{"formula": "Sm2PdO4", "sg": "I4/mmm, no. 139", "xc": "r²SCAN", "unit cell volume (14 atoms) [Å³]": 191.0}
{"formula": "Ca3Mg2Al7", "sg": "C2/m, no. 12", "xc": "PET-MAD-S 1.6 (machine-learned potential)", "volume of the conventional unit cell (24 atoms) [Å³]": 515.4, "volume per atom [Å³]": 21.47}
{"formula": "HfO2", "sg": "P42/nmc", "xc": "r²SCAN", "volume of the unit cell (6 atoms) [Å³]": 66.56}
{"formula": "In2Ge2Te5", "sg": "Imm2, no. 44", "xc": "r2SCAN+rVV10", "unit cell volume [Å³]": 584.8, "number of atoms in the cell": 18}
{"formula": "CdPt2Si2", "sg": "C2/m, no. 12", "xc": "r2SCAN+rVV10", "unit-cell volume (Z = 2) [Å³]": 167.6}
{"formula": "chalcopyrite ZnGeSb2", "xc": "HSE06+D3", "unit-cell volume (16 atoms) [Å³]": 436.5, "volume per atom [Å³]": 27.28}
{"formula": "W7Ge3", "sg": "P4/mmm, no. 123", "xc": "r²SCAN", "cell volume [Å³]": 1235, "number of formula units Z": 8}
{"formula": "Zn6S5Se", "sg": "P3m1, no. 156", "xc": "r²SCAN", "volume of the conventional unit cell (12 atoms) [Å³]": 241.0}
{"formula": "Pd2GaSi", "sg": "Fm-3m, no. 225", "xc": "r²SCAN", "conventional cell volume [Å³]": 227.4, "number of atoms in the cell": 16}
{"formula": "As2Te2Se", "sg": "R-3m, no. 166", "xc": "r2SCAN+rVV10", "volume of the conventional unit cell (hexagonal axes, Z = 3) [Å³]": 401.1, "volume per atom [Å³]": 26.74}
{"formula": "ZrSiO4", "sg": "P2, no. 3", "xc": "SevenNet-l3i5 (machine-learned potential)", "unit cell volume [Å³]": 347.9, "number of atoms in the cell": 18}
{"formula": "Ag4Ge2S4TeSe", "sg": "Cm, no. 8", "xc": "GGA-PBEsol", "volume of the unit cell [Å³]": 564.3, "number of atoms in the cell": 24}
{"formula": "Sr2TiNbO6", "sg": "P4/mmm", "xc": "r²SCAN", "volume of the unit cell [Å³]": 125.8, "number of formula units Z": 1}
{"formula": "Cu", "sg": "Im-3m, no. 229", "xc": "PBE+D3(BJ)", "volume of the unit cell (2 atoms) [Å³]": 22.75}
{"formula": "Sr3Ca2Mg", "sg": "Cmmm, no. 65", "xc": "r²SCAN", "unit cell volume (Z = 4) [Å³]": 1090}
{"formula": "Sr6Ni2RuO12", "sg": "C2/m, no. 12", "xc": "r2SCAN+U", "cell volume V (42 atoms) [Å³]": 555.2}